Calculations on tetragonal CaFeGe2Mn (No. 129) with r2SCAN yield a unit cell volume (Z = 2) of 179.7 Å³.
With r2SCAN, we obtain for orthorhombic AuSSc2 (No. 63) a unit cell volume (16 atoms) of 306.9 Å³.